First-principles data

AsBa₂Bi₂Ca₂Cd₂P (Cm); SevenNet-0 (machine-learned potential); unit cell volume: 637.4 Å³; number of formula units Z: 2; volume per atom: 31.87 Å³
Al8Si (I4/mmm); r2SCAN; unit cell volume (18 atoms): 281.5 Å³; volume per atom: 15.64 Å³
Ag₂Mg₇ (P3̄m1); r2SCAN; unit cell volume (9 atoms): 181.8 Å³; volume per atom: 20.20 Å³
NiPd₃Si₄ (I4mm); SevenNet-0 (machine-learned potential); unit cell volume (Z = 2): 219.6 Å³; volume per atom: 13.72 Å³
AuCoS2 (P63/mmc); MACE-MPA-0 (machine-learned potential); unit cell volume: 137.5 Å³; number of formula units Z: 2
Fr₂I₆InTl (Fm3̄m); PBEsol; unit cell volume: 1838 Å³; number of atoms in the cell: 40
Na₃O₁₂Rb (I4̄2m); PBE; unit cell volume: 464.3 Å³; number of formula units Z: 2; volume per atom: 14.51 Å³
As₂Pd₂Y (P3̄m1); r2SCAN; unit cell volume (Z = 1): 98.07 Å³
Ta2FeH2 (I4/mmm); r2SCAN; unit cell volume (Z = 2): 105.0 Å³
MnS (P4/nmm); PBE; unit cell volume (4 atoms): 93.32 Å³
Bi₃NSr₅ (I4/mcm); r2SCAN+rVV10; unit cell volume: 1204 Å³; number of formula units Z: 4
Ge₂NiSi₂Zr₃ (Pmm2); PBEsol; unit cell volume (8 atoms): 134.2 Å³
BaMgO₆SrW (F4̄3m); HSE06; unit cell volume: 513.6 Å³; number of atoms in the cell: 40
FPSn (P3m1); PBE+D3(BJ); unit cell volume: 60.77 Å³; number of atoms in the cell: 3
Al8Ge (I4/mmm); PBEsol; unit cell volume: 295.0 Å³; number of formula units Z: 2
Fe2ZrSi2 (I4/mmm); LDA; unit cell volume (10 atoms): 131.3 Å³
AlMo (Cmme); EAM (force field) (remark: doubtful: it relaxed to a cell whose proportions differ from the given one's by over 8%); unit cell volume (Z = 4): 133.9 Å³
GaRu₄Sc₂Zn (P4/mmm); PBEsol; unit cell volume: 116.2 Å³; number of atoms in the cell: 8
Ga₃Si₁₀Th₈Zn₅ (P3m1); r2SCAN; unit cell volume (Z = 1): 545.0 Å³
BaSr (Cmmm); r2SCAN; unit cell volume (4 atoms): 239.6 Å³; volume per atom: 59.91 Å³
Al₂BaC₂ (P2₁/m); r2SCAN; unit cell volume: 163.4 Å³; number of formula units Z: 2
Au₈Co (I4/mmm); PBEsol (remark: not the ground state); unit cell volume (18 atoms): 295.4 Å³
K₂O₄TlV (I4̄2m); r2SCAN+rVV10; unit cell volume (Z = 2): 318.6 Å³; volume per atom: 19.91 Å³
ordered In₀.₄Al₀.₆P (R3m); r2SCAN; unit cell volume (hexagonal axes): 674.6 Å³; number of atoms in the cell: 30
Zr4CB3 (P2/m); HSE06; unit cell volume: 113.0 Å³; number of atoms in the cell: 8
P₁₁Tl₃ (Pbcn); r2SCAN; unit cell volume: 1537 Å³; number of atoms in the cell: 56
BGa₂InN₄ (Cm); GFN1-xTB (tight binding); unit cell volume: 188.2 Å³; number of formula units Z: 2
Br₃CaLi (P2₁/m); r2SCAN+rVV10; unit cell volume: 289.3 Å³; number of formula units Z: 2
B₂Fe₃Ni (Fmm2); HSE06; unit cell volume (Z = 4): 221.9 Å³; volume per atom: 9.245 Å³
ordered Ge₀.₂₅Si₀.₇₅O₂ (Cmmm); PBEsol; unit cell volume: 197.5 Å³; number of atoms in the cell: 24; volume per atom: 8.229 Å³
Nb₄NiRu (P2/m); r2SCAN+rVV10; unit cell volume: 96.67 Å³; number of formula units Z: 1
FeH₃O₃ (P6₃); r2SCAN+rVV10; unit cell volume: 102.9 Å³; number of atoms in the cell: 14